First-principles data

[PBEsol] Hf2FeIn (P4/mmm, No. 123) (remark: doubtful): 193 nm extinction coefficient = 2.599
[r²SCAN] YPd2Ag (P4/mmm, No. 123): G-modulus = 29.5 GPa, modulus of elasticity = 81.7 GPa, Poisson ratio (ν) = 0.38, density = 9.50 g/cc, bulk modulus under hydrostatic loading = 118 GPa, universal anisotropy index A^U = 0.15